Computed values

orthorhombic barium orthosilicate (Pnma) | HSE06 | ε_inf: 3.22 | refractive index n: 1.79 | refractive index anisotropy (Δn): 0.029 | optical reflectivity at photon energies below Eg: 0.081 | electronic polarizability: 11.4 Å³ per formula unit [measured: refractive index = 1.83 (at 589 nm, greatest principal value)]
Tl3SbS4 (P-1) | r2SCAN and r2SCAN+rVV10 | ε_inf: 7.49 | ionic dielectric constant: 15.0 | refractive index n: 2.74 | refractive index anisotropy (Δn): 0.080 | optical reflectivity at photon energies below Eg: 0.216 | electronic polarizability: 36.0 Å³ per formula unit
Sr3Al3TaSi2O14 (P321) | r2SCANh | ε_inf: 2.96 | frequency of the lowest-lying optic mode at the zone centre: 75 cm^-1 | ω_max(Γ) with LO–TO splitting: 1063 cm^-1
RuSeS (P213) | HSE06 | ε_inf: 12.6 | refractive index n: 3.56 | refractive index anisotropy (Δn): 0.000 | optical reflectivity at photon energies below Eg: 0.315 | electronic polarizability: 9.28 Å³ per formula unit
molybdenum trioxide (MoO3) (Pc) | HSE06 | ε_inf: 5.02 | refractive index n: 2.24 | refractive index anisotropy (Δn): 0.242 | optical reflectivity at photon energies below Eg: 0.147 | electronic polarizability: 7.08 Å³ per formula unit [measured: MoO3 (Pnma): electronic permittivity = 5.7, refractive index = 2.3]
MoNaP2O7 (P21/c) | HSE06 | ε_inf: 2.82 | refractive index n: 1.68 | refractive index anisotropy (Δn): 0.045 | optical reflectivity at photon energies below Eg: 0.064 | electronic polarizability: 12.4 Å³ per formula unit
cubic perovskite praseodymium aluminate | HSE06 | ε_inf: 4.21 | refractive index n: 2.05 | refractive index anisotropy (Δn): 0.000 | optical reflectivity at photon energies below Eg: 0.119 | electronic polarizability: 6.58 Å³ per formula unit
HfCaTeO6 (P-31c) | HSE06 | ε_inf: 3.32 | refractive index n: 1.82 | refractive index anisotropy (Δn): 0.206 | optical reflectivity at photon energies below Eg: 0.085 | electronic polarizability: 12.7 Å³ per formula unit
Cr4InAgSe8 (F-43m) | r2SCAN and HSE06 | ε_inf: 9.52 | ionic dielectric constant: 2.13 | refractive index n: 3.09 | refractive index anisotropy (Δn): 0.000 | optical reflectivity at photon energies below Eg: 0.261 | electronic polarizability: 55.3 Å³ per formula unit
Ca3AsBr3 (Pm-3m) | r2SCAN and r2SCAN+rVV10 | ε_inf: 4.57 | ionic dielectric constant: 5.05 | refractive index n: 2.14 | refractive index anisotropy (Δn): 0.000 | optical reflectivity at photon energies below Eg: 0.132 | electronic polarizability: 26.5 Å³ per formula unit
VNaCs2O4 (P21/m) | r²SCAN | ε_inf: 2.93 | ionic dielectric constant: 5.11 | refractive index n: 1.71 | refractive index anisotropy (Δn): 0.023 | optical reflectivity at photon energies below Eg: 0.069 | electronic polarizability: 14.5 Å³ per formula unit
inverse spinel nickel ferrite (Imma) | HSE06 | ε_inf: 5.34 | refractive index n: 2.31 | refractive index anisotropy (Δn): 0.064 | optical reflectivity at photon energies below Eg: 0.157 | electronic polarizability: 10.3 Å³ per formula unit [measured: NiFe2O4 (spinel, Fd-3m): electronic permittivity = 7 (at 5000 nm, real part at about 5 um, above lattice modes, infrared optical constants); NiFe2O4 (trevorite, Fd-3m): refractive index = 2.3 (at 589 nm)]